VPt2S3Se3 in Cm, nanosheet, 1 layer thick | rev-vdW-DF2 (remark: doubtful: the smearing may have much effect on the result) | magnetic moment 0.11 μ_B/atom
(22-1) VO2 surface in P21/c | r²SCAN | surface formation energy 0.70 J m⁻²
Ca4SmO(BO3)3 in Cm | r²SCAN | pressure derivative of the highest mode frequency 5.2 cm-1/GPa | mode gamma of the highest-energy phonon 0.41 | minimum phonon Gruneisen parameter with a low-frequency cutoff of 50 cm-1 -0.1 | B 107 GPa
K3Na3ScBr8 in R-3m | HSE | calculated band gap 1.56 eV
Fd-3m ScNi2(100) on I4/mmm Ba2ZrO4(001) | r²SCAN+rVV10 (remark: this method failed a lab check: work of separation) | separation work 1.57 J m⁻²
Ta4Co5 in I4/mmm | r²SCAN | m(Ta) -0.07 μ_B
TeO2 in C2/c, Cl replacing O (Cl_O) | r²SCAN+rVV10 with HSE06 band edges (remark: further charges may be stable) | (+1/-1) charge transition level above the VBM 2.30 eV | (+1/-1) charge transition level below the CBM 1.47 eV
trigonal La2O3(0001)/zircon-type YVO4(110) interface | r²SCAN+rVV10 | separation work 1.18 J m⁻² | shortest interatomic distance across the interface 2.15 Å | interface dipole barrier -1.27 eV
MoI3 in P21/m | r²SCAN+U+rVV10 | magnetic moment 0.00 μ_B/atom
Ca2SiSe4 in Pnma, native Se interstitial (Se_i) | HSE | (+2/+1) charge transition level above the VBM 0.52 eV | (+2/+1) charge transition level below the CBM 2.93 eV | (+1/0) charge transition level above the VBM 0.58 eV | (+1/0) charge transition level below the CBM 2.87 eV | (0/-2) charge transition level above the VBM 2.35 eV | (0/-2) charge transition level below the CBM 1.10 eV
W3Zn2CdGe6 in Fmmm | r²SCAN | electronic DOS in a window of about ±0.4 eV centered on the Fermi energy 0.574 states/eV per atom
Tl3I2Cl in C2/c | r²SCAN shifted to the HSE06 gap + spin-orbit coupling | calculated onset energy in excess of the band gap Eg 0.04 eV | direct absorption onset at α = 10 μm⁻¹ 3.01 eV | direct optical absorption coefficient α at λ = 589 nm 0.00 per μm | ideal PCE at 0.5 μm absorber thickness (direct transitions only) 13.4 %